Within HSE06, the rubidium manganese thorium sulfide RbMnThS4 in P-1, triclinic is found to have a computed least direct gap of 1.20 eV and a computed band gap with spin-orbit coupling of 1.17 eV.
Within r2SCAN, intermetallic PdPtAgAl in I4/mmm, tetragonal (keeping the PdPtAgGa lattice) is found to have a mean distance to the nearest neighbour of 2.650 Å and a mean distance from the Al site to its 12 nearest neighbours of 2.693 Å.
the potassium strontium uranium selenide KSr2USe5 in Immm, orthorhombic was studied in r²SCAN+rVV10, where its computed band gap equals 0.8 eV.
intermetallic Ti2AuIn in P4/mmm, tetragonal was studied in r2SCAN, where its log moment slope with log volume equals 0.48 and its hydrostatic bulk modulus equals 127 GPa.
CuZnAl in Imm2 was studied in r2SCAN, where its reflectance (450 nm) equals 69 %, its reflectance (550 nm) equals 76 %, its reflectance (633 nm) equals 76 % and its reflectance (650 nm) equals 76 %.
Within r2SCAN, the scandium molybdenum zinc carbide Sc2Mo4Zn3C3 in C2/c, monoclinic is found to have a states at the Fermi level of 0.48 per eV per atom.
Ti2ReB2 in P4/mbm was studied in HSE06+SOC, where its undoped carriers of each sign (300 K) equals 8.4e+21 per cm³, its undoped carriers of each sign (600 K) equals 8.4e+21 per cm³ and its undoped carriers of each sign (900 K) equals 8.4e+21 per cm³.
the rubidium iron sulfide Rb4Fe2S5 in P-1, triclinic was studied in r²SCAN+rVV10, where its bulk modulus equals 21 GPa.